Al2CuAgS4 (space group I-42m) was studied in AM05+U, where its unit cell volume (Z = 2) equals 310.9 Å³. Ta2Mo2C3 (space group C2/m) was studied in r2SCAN, where its unit-cell volume (14 atoms) equals 166.7 Å³. Within PBEsol+D3, CdS (space group P6_3/mmc) is found to have a cell volume (4 atoms) of 78.99 Å³ and a volume per atom of 19.75 Å³. Within MACE-MPA-0 (machine-learned potential), LiHfZr2 (space group Pmm2) is found to have a conventional cell volume of 86.11 Å³ and a number of formula units Z of 1. CaMgCl4 (space group P2/m) was studied in r2SCAN+rVV10, where its volume of the conventional unit cell (Z = 1) equals 145.1 Å³. Al9Nb2Ti (space group P-3m1) was studied in PET-OMAD-S (machine-learned potential), where its unit-cell volume (Z = 1) equals 186.1 Å³. Within r2SCAN, Mg2SiSe4 (space group Fd-3m) is found to have a unit cell volume of 1238 Å³ and a number of atoms in the cell of 56. Within PET-MAD-S 1.6 (machine-learned potential), Y2AlP3 (space group P-6m2) is found to have a unit cell volume of 126.8 Å³ and a number of atoms in the cell of 6. Sn3InCl7 (space group C2/m) was studied in r2SCAN+rVV10, where its unit-cell volume (Z = 2) equals 611.4 Å³. Within r2SCAN, Mg2Pb3Se2Te3 (space group R3m) is found to have a conventional cell volume (hexagonal axes) of 875.0 Å³ and a number of formula units Z of 3. Within r2SCAN, RhCuH2 (space group P3m1) is found to have a conventional cell volume (4 atoms) of 32.76 Å³. HfSi3C4 (space group Amm2) was studied in GFN1-xTB (tight binding), where its unit cell volume (16 atoms) equals 199.3 Å³. Li3Ni2Fe3O8 (space group Immm) was studied in r2SCAN+U, where its unit cell volume (32 atoms) equals 282.9 Å³. HfSnS4 (space group Cm) was studied in PBEsol, where its conventional cell volume (Z = 4) equals 605.8 Å³. Co2PtNi2Al3 (space group Pmm2) was studied in MACE-MPA-0 (machine-learned potential), where its unit cell volume (Z = 1) equals 98.06 Å³. Within r2SCAN+rVV10, InHf4C2Se (space group P-6m2) is found to have a volume of the unit cell of 132.5 Å³, a number of atoms in the cell of 8 and a volume per atom of 16.56 Å³.